Calculated properties

| Compound | Space group | Method | Result |
|---|---|---|---|
| SnCaCl$_{4}$ | No. 12 | rev-vdW-DF2 | volume of the conventional unit cell (Z = 2) 342.9 Å³ |
| ZnAu$_{2}$Mg$_{3}$ | No. 65 | PBEsol | volume of the conventional unit cell (12 atoms) 206.7 Å³ |
| CdPb$_{3}$SeTe$_{3}$ | No. 8 | PBEsol | volume of the conventional unit cell 488.1 Å³; number of atoms in the cell 16 |
| Cu$_{4}$MgSc$_{3}$ | No. 166 | r2SCAN | volume of the conventional unit cell (hexagonal axes) 396.5 Å³; number of atoms in the cell 24; volume per atom 16.52 Å³ |
| defect pyrochlore AgSbO$_{3}$ | - | PBE | volume of the conventional unit cell (80 atoms) 1135 Å³ |
| VRb$_{2}$Cl$_{4}$F | No. 123 | r2SCAN+U+rVV10 | volume of the conventional unit cell (8 atoms) 218.7 Å³ |
| AlCu$_{2}$OsSi | No. 107 | r2SCAN | volume of the conventional unit cell 124.3 Å³; number of atoms in the cell 10; volume per atom 12.43 Å³ |
| GaAlN$_{2}$ | No. 156 | MACE-MPA-0+D3(BJ) (machine-learned potential) | volume of the conventional unit cell 131.1 Å³; number of atoms in the cell 12 |
| Mg2YSi2 | I4/mmm | r2SCAN | volume of the conventional unit cell 201.2 Å³; number of atoms in the cell 10 |
| CuAgSi4As6 | Cm | SevenNet-0 (machine-learned potential) | volume of the conventional unit cell (24 atoms) 528.1 Å³ |
| Mo$_{6}$Nb$_{5}$Sc | No. 71 | r2SCAN | volume of the conventional unit cell 404.9 Å³; number of formula units Z 2 |
| Mg2ZnCu3 | R-3m | HSE06 | volume of the conventional unit cell (hexagonal axes, 18 atoms) 270.1 Å³ |
| Fe$_{2}$Mn$_{2}$O$_{5}$F$_{3}$ | No. 38 | r2SCAN+U | volume of the conventional unit cell 253.9 Å³; number of atoms in the cell 24; volume per atom 10.58 Å³ |
| GaMn$_{2}$AgTe$_{4}$ | No. 121 | r2SCAN | volume of the conventional unit cell 495.5 Å³; number of formula units Z 2 |
| Ge | - | r2SCAN | volume of the conventional unit cell 182.8 Å³; number of atoms in the cell 8 |
| WCrMnAl | F-43m | PBE | volume of the conventional unit cell (16 atoms) 211.8 Å³ |
| AlInTe$_{2}$ | No. 140 | r2SCAN+rVV10 | volume of the conventional unit cell 484.6 Å³; number of formula units Z 4 |
| Al$_{2}$CuNi$_{3}$ | No. 123 | r2SCAN | volume of the conventional unit cell (Z = 1) 68.54 Å³ |
| NbTiSe$_{4}$ | No. 65 | MACE-MPA-0 (machine-learned potential) | volume of the conventional unit cell 283.7 Å³; number of atoms in the cell 12; volume per atom 23.64 Å³ |
| rhombohedral NbKO$_{3}$ | - | PET-MAD-S 1.6+D3(BJ) (machine-learned potential) | volume of the conventional unit cell (hexagonal axes) 193.8 Å³; number of atoms in the cell 15; volume per atom 12.92 Å³ |
| NiCo$_{8}$Ag$_{2}$ | No. 12 | PBEsol | volume of the conventional unit cell (22 atoms) 254.9 Å³ |
| NaKRbAs | No. 186 | HSE06 | volume of the conventional unit cell 276.9 Å³; number of atoms in the cell 8 |
| L12 Ir$_{3}$Ta | No. 221 | MACE-MPA-0 (machine-learned potential) | volume of the conventional unit cell (4 atoms) 60.46 Å³ |
| CuV$_{2}$CS$_{2}$ | No. 156 | PBEsol | volume of the conventional unit cell (6 atoms) 73.99 Å³ |
| NiCoSi$_{4}$ | No. 123 | PBE | volume of the conventional unit cell (6 atoms) 77.98 Å³; volume per atom 13.00 Å³ |
| CuCdAlS3 | Cm | r2SCAN+D3(BJ)-ATM | volume of the conventional unit cell 242.7 Å³; number of formula units Z 2; volume per atom 20.22 Å³ |
| Sc2SeS2 | Immm | HSE06 | volume of the conventional unit cell (10 atoms) 228.0 Å³; volume per atom 22.80 Å³ |
| TaRbO$_{3}$ | No. 160 | HSE06 | volume of the conventional unit cell (hexagonal axes) 198.8 Å³; number of formula units Z 3; volume per atom 13.25 Å³ |
| In$_{2}$Hf$_{6}$N | No. 164 | r2SCAN | volume of the conventional unit cell 175.6 Å³; number of atoms in the cell 9 |
| TaScO$_{4}$ | No. 65 | MACE-MPA-0 (machine-learned potential) | volume of the conventional unit cell 146.0 Å³; number of atoms in the cell 12; volume per atom 12.17 Å³ |
| HgCdSSe | No. 156 | LDA | volume of the conventional unit cell (4 atoms) 103.7 Å³ |
| BaAg3Ga | I4mm | PBEsol | volume of the conventional unit cell (Z = 2) 231.5 Å³; volume per atom 23.15 Å³ |